Calculated properties

At the r2SCAN+rVV10 level, C20H28N4NiO14 in P-1 shows a computed volume deformation potential of the minimum direct band gap of 3.69 eV and a hydrostatic bulk modulus of 20.6 GPa. At the r2SCAN with spin–orbit coupling level, LaMoN3 in Ama2 shows an energy separation of the spin-split valence bands of 15 meV and a conduction band spin-splitting energy of 0.00 meV. Measurements on GeTe2 (amorphous) find an optical gap of 0.85 eV (film, as-deposited by vacuum evaporation, Tauc plot). At the DSH level, GeTe2 in Fdd2 shows a computed bandgap of 1.5 eV. At the r2SCAN+rVV10 level, the Hf(0001)–1L HfSe2 interface shows an unrelaxed work of separation W_sep of 1.748 J m-2, an out-of-plane spacing between the 2D layer and the electrode of 2.309 angstrom, a contact work function of 4.494 eV and a ΔE_vac on adding the sheet of 0.242 eV. At the r²SCAN level, Hg5O4Br2 in Ibam shows a minimum mercury–oxygen bond distance d_min of 2.04 angstrom and a minimum mercury–bromine bond distance d_min of 3.02 angstrom. At the optB88-vdW level, 1T-NbTe2 (pressurized to 2 GPa) shows a lowest q = 0 optical phonon frequency ν_opt (minus sign if imaginary) of 107.6 cm-1. According to r2SCAN+rVV10, SrSe3 (strontium selenide) in P21 has a hole eff. mass (11° from [10−1]) of 1.4 m₀, an effective hole mass parallel to b of 1.8 m₀ and an effective mass of holes at 20° to the bc-plane normal of 2.0 m₀. At the r2SCAN+U level, BaNi(SeO4)2 in R-3 shows a magnetic moment per atom of 0.2 μB per atom.